Calculated properties

TaW₂B (Cmcm, No. 63) by r2SCAN, harmonic → r²SCAN maximum phonon frequency ω_max 625 cm-1, minimum r2SCAN phonon frequency at cell-doubling zone-boundary points (negative if imaginary) 14 cm-1, r2SCAN upper-to-lower edge frequency ratio of the lowest phonon band gap (1 if no gap) 1.87
Pt₂AuPb₄ (R3̄m, No. 166) by r2SCAN, harmonic → r²SCAN maximum phonon frequency ω_max 140 cm-1, minimum r2SCAN phonon frequency at cell-doubling zone-boundary points (negative if imaginary) 19 cm-1, band-edge frequency ratio f_upper/f_lower of the first phononic bandgap calculated with r2SCAN (1 if no gap exists) 1.07, one-dimensional root-mean-square displacement of platinum at 0 K from r2SCAN 0.03599 Å, ⟨F⟩_Pt (r²SCAN) 92 N/m, one-dimensional root-mean-square displacement of platinum at 298 K from r2SCAN 0.108 Å